* CdHgSe$_2$ (space group I$\bar{4}$2d): PBEsol+D3(BJ) unit cell volume 454.6 Å³, number of formula units Z 4, volume per atom 28.42 Å³
* SnGeSi$_4$ (space group P3m1): LAK unit cell volume (6 atoms) 140.8 Å³, volume per atom 23.47 Å³
* cesium tetrachlorozincate (space group I4/mmm): HSE06 hybrid DFT unit cell volume 446.2 Å³, number of formula units Z 2
* Zr$_4$CuAs (space group P4/mcc): MACE-MPA-0 (machine-learned potential) unit cell volume 235.7 Å³, number of formula units Z 2